Calculated properties

Compound; Symmetry; Functional; Remark; Result
Th2CdZnAs2N2; Pccm; r2SCAN+rVV10; -; volume of the unit cell (16 atoms) 311.2 Å³
CuAu-ordered InGaSb2; -; MACE-MPA-0+D3(BJ) (machine-learned potential); -; "conventional cell volume 126.5 Å³; number of formula units Z 1"
Cu3GaHfSe4; P-43m; r2SCAN; -; volume of the unit cell (Z = 1) 219.4 Å³
silver aluminum selenide; P4_2/m; SevenNet-l3i5 (machine-learned potential); -; "unit cell volume 253.3 Å³; number of formula units Z 2; volume per atom 31.66 Å³"
KPt8Si8; P422; r2SCAN; -; unit cell volume (17 atoms) 319.6 Å³
CsMgBiH6; P3m1; SevenNet-0 (machine-learned potential); -; "cell volume V (Z = 1) 169.0 Å³; volume per atom 18.78 Å³"
Y3PtAl3Ge2; P-62m; MACE-MPA-0 (machine-learned potential); -; "unit cell volume 182.2 Å³; number of formula units Z 1; volume per atom 20.25 Å³"
YWN3; C2/c; r2SCAN; -; "cell volume V 606.4 Å³; number of atoms in the cell 40; volume per atom 15.16 Å³"
cubic perovskite strontium titanate; -; PBE+SOC; -; "unit cell volume (5 atoms) 61.34 Å³; volume per atom 12.27 Å³"
CdSnBr4; C2/m; LDA; -; unit cell volume (Z = 2) 353.4 Å³
ZrTiSi2; Pmn2_1; r2SCAN; -; "volume of the conventional unit cell 129.7 Å³; number of formula units Z 2"
Ta11W; Cmmm; MACE-MPA-0 (machine-learned potential); -; "volume of the unit cell 433.3 Å³; number of formula units Z 2"
KSb(NO3)F3; Pbca; r2SCAN; -; "cell volume V 1115 Å³; number of formula units Z 8"
MgLu2In; Fm-3m; vdW-DF-cx; -; "unit cell volume (16 atoms) 384.4 Å³; volume per atom 24.02 Å³"
Hf3Zr3AlGe; R-3; SevenNet-l3i5 (machine-learned potential); -; "cell volume V (hexagonal axes, 48 atoms) 968.2 Å³; volume per atom 20.17 Å³"
Nb3Mo3SiGe; R3; r2SCAN+rVV10; -; volume of the unit cell (hexagonal axes, Z = 3) 374.6 Å³
sodium trifluoroberyllate; P-1; r2SCAN+rVV10; -; volume of the unit cell (Z = 6) 349.2 Å³
VFe5; Cmmm; PBEsol; doubtful; "volume of the unit cell 133.2 Å³; number of formula units Z 2"
Cs4PtH4; Pmmm; r2SCAN+rVV10; -; "cell volume 395.8 Å³; number of atoms in the cell 9"
NaGaGeO4; R3; r2SCAN; -; unit cell volume (hexagonal axes, 126 atoms) 1782 Å³
PdAuSb2; P-3m1; SevenNet-l3i5 (machine-learned potential); -; "unit-cell volume (4 atoms) 90.90 Å³; volume per atom 22.73 Å³"
Ag2CuSbTe4; I-42m; PBEsol; -; "cell volume 484.6 Å³; number of atoms in the cell 16"
SrPbZrTiO6; P4mm; PBEsol; -; unit cell volume (10 atoms) 131.8 Å³
hafnium ditelluride; P-3m1; PBE+D3(BJ); -; "cell volume V 85.96 Å³; number of formula units Z 1"